{"compound": "OsLiO4", "space_group": "#13", "method": "r2SCAN", "volume of the unit cell (Z = 2) [Å³]": 130.3, "volume per atom [Å³]": 10.86}